{"compound": "orthorhombic InZn3AsSe3", "space_group": "Pmm2", "method": "HSE06", "theoretical direct gap E_g^dir [eV]": 1.45, "theoretical energy gap including spin-orbit interaction [eV]": 1.40, "density [g cm⁻³]": 5.26, "formation energy ΔE_cp relative to the most competing phases [meV atom⁻¹]": 36}